Crystal & Space group & Case & Method & Remark & Result \\
\hline
MnNiP & No. 189 & neutral manganese vacancy defect (Vac$_{Mn}$), Mn-rich growth conditions & DFT-r2SCAN & - & defect formation energy without geometry optimisation 1.03 eV; net moment change 2.9 μ_B \\
CsGdSeS & No. 10 & SL with (m, n) = (1, 1) & DFT-r2SCAN & doubtful: it includes the strain energy of another functional's geometry & formation energy per atom -2.0 eV/atom \\
SrAs & No. 189 & n-type carriers & HSE06 + SOC & - & maximum S²σ/τ at room temperature 10 ×10¹⁰ W/(m K² s); maximum S²σ/τ at 600 K 35 ×10¹⁰ W/(m K² s); maximum S²σ/τ at 900 K 66 ×10¹⁰ W/(m K² s) \\
CaGe$_{2}$O$_{5}$ & No. 2 & calcium vacancy defect (Vac$_{Ca}$) & DFT-HSE06 & - & charge-state transition level (2+/1+) referenced to the VBM 0.44 eV; charge-state transition level (2+/1+) under the CBM 4.18 eV; charge-state transition level (1-/2-) referenced to the VBM 1.61 eV; charge-state transition level (1-/2-) under the CBM 3.01 eV \\
Ba$_{2}$Se$_{3}$(010) slab & No. 2 & film thickness 14.7 Å & r2SCAN+SOC & doubtful: it includes the strain energy of another functional's geometry & surface energy σ 0.5 J m⁻² \\
cotunnite hafnia & - & interstitial hafnium (Hf$_{i}$) & r2SCAN with HSE06 band edges & further charges may be stable & charge-state transition level (4+/3+) referenced to the VBM 2.58 eV; charge-state transition level (4+/3+) under the CBM 2.40 eV; charge-state transition level (3+/2+) referenced to the VBM 2.94 eV; charge-state transition level (3+/2+) under the CBM 2.04 eV \\
Ti$_{4}$CoSn(101) slab & No. 124 & film thickness 8.0 Å & DFT-HSE06 & - & work function φ 3.9 eV \\
Al4SiC4 & P63mc & - & DFT-r2SCAN & - & frequency of the lowest Γ-point optical mode (negative values denote imaginary frequencies) 84.77 cm⁻¹; ⟨ε$_{∞}$⟩ 7.131; mean long-wavelength refractive index 2.670; n$_{e}$ − n$_{o}$ 0.176 \\
Pd$_{6}$Cu$_{5}$P & No. 71 & - & DFT-r2SCAN & - & resistivity × MFP, worst axis 18.4 ×10⁻¹⁶ Ω m² \\
indium(III) telluride & No. 9 & free holes & HSE06 + SOC & - & maximum S²σ/τ at room temperature 3.1 ×10¹⁰ W/(m K² s); maximum S²σ/τ at 600 K 10 ×10¹⁰ W/(m K² s); maximum S²σ/τ at 900 K 18 ×10¹⁰ W/(m K² s) \\
YbHg(110) [Pm$\bar{3}$m]/Ta$_{2}$Te$_{3}$(20$\bar{1}$) [C2/m] junction & - & - & r2SCAN+rVV10 & - & interface separation energy 1.15 J m⁻²; minimum interfacial distance 2.92 angstrom; work function of YbHg minus that of Ta$_{2}$Te$_{3}$ -1.35 eV \\
Ga$_{2}$SnTe & No. 122 & n-type carriers & r2SCAN + SOC & The undoped crystal's own electrons and holes change the coefficient by 10 μV/K or more up to 10¹⁸ per cm³ at 600 K and up to 10¹⁹ at 900 K, and the second set's often at heavier doping and lower temperature too. Those values hang on the gap, and on giving electrons and holes the same relaxation time. r2SCAN usually makes a gap too narrow. HSE06 gives these bands a gap of 0.56 eV & S at carrier concentration 1e+18 cm⁻³ and T = 600 K -200 μV K⁻¹; S at carrier concentration 1e+19 cm⁻³ and T = 600 K -186 μV K⁻¹; S at carrier concentration 1e+20 cm⁻³ and T = 600 K -148 μV K⁻¹ \\
Sc$_{10}$Bi$_{5}$Sb$_{3}$Te$_{2}$ & No. 38 & - & DFT-PBEsol & - & electronic density of states near the Fermi level (within about 0.4 eV) 0.333 states/eV per atom; formation energy referenced to the I4/mmm phases of Sc$_{5}$Bi$_{4}$Te and Sc$_{5}$Sb$_{4}$Te 1.678 meV atom⁻¹ \\
Pd$_{2}$Au$_{2}$Zn$_{5}$ & No. 2 & - & DFT-r2SCAN & - & elastic stiffness C45 -8.3 GPa; elastic stiffness C46 6.3 GPa; elastic stiffness C56 0.0 GPa \\
Ni2Si on BP(110) & - & - & DFT-r2SCAN & - & interface energy per unit area 2.01 J m⁻² \\
amorphous BaO-HfO$_{2}$-ZrO$_{2}$ (molar ratio 40:30:30) & - & - & r2SCAN+rVV10 & a learned potential made the glass & density 6.33 g/cm^3 \\
Mg$_{2}$TaPt$_{3}$Sb$_{3}$ & No. 9 & - & DFT-r2SCAN & - & B/G 2.22; speed of longitudinal sound waves 4.30 km s⁻¹; v$_{t}$ 2.28 km s⁻¹; v$_{m}$ 2.55 km s⁻¹; θ$_{D}$ 277 K; κ$_{ph}$,min 0.65 W/(m·K) \\
CaIn$_{2}$P$_{2}$ & No. 194 & - & DFT-r2SCAN & - & conduction-band Fröhlich electron–phonon coupling constant 0.393; e⁻ polaron binding energy 15 meV; polaron-renormalized electron effective mass 0.29 m0; Fröhlich electron-phonon coupling parameter for holes 0.401; binding energy of the hole polaron 16 meV; polaronic hole mass 0.22 m0 \\
Ca2CuO3 & Immm & - & rev-vdW-DF2 & - & bulk modulus K 119 GPa \\
MgPb$_{2}$Br$_{5}$Cl & No. 8 & - & DFT-PBEsol & - & frequency of the lowest Γ-point optical mode (negative values denote imaginary frequencies) 31.37 cm⁻¹; ⟨ε$_{∞}$⟩ 4.540; mean long-wavelength refractive index 2.131 \\
AcHgO$_{6}$I & No. 149 & - & r2SCAN+D3(BJ) & - & average volume per atom 16 A^3/atom \\
CeSn & No. 194 & - & PBEsol+SOC & - & electronic density of states near the Fermi level (within about 0.2 eV) 4.346 states/eV per atom; total-energy difference E − E_I41/amd 325.8 meV atom⁻¹ \\
TiP-type HfAs & P63/mmc & - & DFT-r2SCAN & - & a-axis resistivity at room temperature 32 μΩ-cm; c-axis resistivity at room temperature 55 μΩ-cm \\
CaIrNiP$_{2}$ & No. 119 & arsenic-on-phosphorus substitution (As$_{P}$), 1 in every 10 substituted & PBEsol+DMFT & - & maximum PM-phase persistent d-shell moment 0.104 μ_B; largest instantaneous d-electron local moment 0.983 μ_B \\
Ag$_{2}$Zn$_{4}$Al$_{3}$ & No. 12 & - & DFT-r2SCAN & - & interband part of Im ε(ω) at a photon energy of 0.5 eV 124; interband part of Im ε(ω) at a photon energy of 0.75 eV 78; interband part of Im ε(ω) at a photon energy of 1 eV 70; interband part of Im ε(ω) at a photon energy of 1.25 eV 59; interband part of Im ε(ω) at a photon energy of 1.5 eV 49; interband part of Im ε(ω) at a photon energy of 2 eV 31 \\
MgZrAu$_{4}$ & No. 65 & - & DFT-r2SCAN & - & closest Au–Au contact distance 2.86 angstrom; first-neighbor distance r(Mg–Au) 2.87 angstrom; first-neighbor distance r(Zr–Au) 2.87 angstrom \\
GeBiTe$_{3}$ & No. 162 & - & evGW0@r2SCAN & - & calculated energy gap 0.9 eV \\
InSb2Se3S3 & Cm & - & r2SCAN+rVV10 & - & total magnetic moment per atom 0.0 μB per atom \\
Ba$_{0.5}$Ca$_{0.5}$HfO$_{3}$/SrSnO$_{3}$ heterojunction (substrate: SrSnO$_{3}$(001)) & - & - & a dielectric-dependent hybrid + SOC & - & E$_{v}$(Ba$_{0.5}$Ca$_{0.5}$HfO$_{3}$) - E$_{v}$(SrSnO$_{3}$) 0.162 eV; calculated band gap E$_{g}$ of Ba$_{0.5}$Ca$_{0.5}$HfO$_{3}$ 6.00 eV; calculated band gap E$_{g}$ of SrSnO$_{3}$ 4.28 eV \\
CaHfPd6 & P4/mmm & - & DFT-r2SCAN & - & elastic stiffness C11 192 GPa; elastic stiffness C12 119 GPa; elastic stiffness C13 109 GPa; elastic stiffness C33 185 GPa; elastic stiffness C44 71.0 GPa; elastic stiffness C66 80.7 GPa \\
carbon dioxide & No. 60 & at p = 4 GPa & HLE17 & doubtful & direction-averaged hole mass m$_{h}$ (harmonic mean) 2.939 m0 \\
Ca$_{3}$Fe$_{2}$TiO$_{8}$ & No. 4 & - & r2SCAN+U & without LO-TO splitting & top zone-centre optical mode 775 cm⁻¹ \\